{"formula": "Sb3(AsN2)(N3)8", "sg": "P-1", "xc": "r2SCAN+rVV10", "volume of the conventional unit cell (60 atoms) [Å³]": 893.4, "volume per atom [Å³]": 14.89}